First-principles data

Within vdW-DF2, SrSnF6 [R-3m] is found to have a volume of 14.7 Å³/atom.
Within r2SCAN shifted to the HSE06 gap + spin-orbit coupling, KTlPb2Br6 [R3] is found to have a refractive index at 589 nm (across c) of 2.39 and a refractive index at 589 nm (along c) of 2.32.
In3N2 [R-3m] was studied in HSE06+D3(BJ), where its density of states within about 0.2 eV of the Fermi level equals 0.097 states/eV per atom, its shear modulus (Hill average) equals 69.82 GPa, its Young's modulus (Hill average) equals 178.2 GPa, its elastic constant C11 equals 245.1 GPa, its elastic constant C12 equals 84.37 GPa and its elastic constant C13 equals 67.63 GPa.
Within DFT-r2SCAN, NiPdCu6 [P4/mmm] is found to have a states at the Fermi level of 0.43 per eV per atom.
Within DFT-PBEsol, Ba3P2O2Se6 [P-3m1] (+1.5% biaxial strain in the (0001) plane, other dimensions held) (remark: without LO-TO splitting) is found to have a highest zone-center phonon of 1052 cm-1.
Within DFT-r2SCAN, HfBe2 [P6/mmm] is found to have a formation energy of -0.20 eV/atom.
Within DFT-HSE06, RhGeTe [P2_1/c] is found to have a calculated band gap of 0.69 eV.
Within DFT-r2SCAN, La2Ni3PtGe4 [P-4m2] is found to have a magnetic moment of 0.09 μB/atom.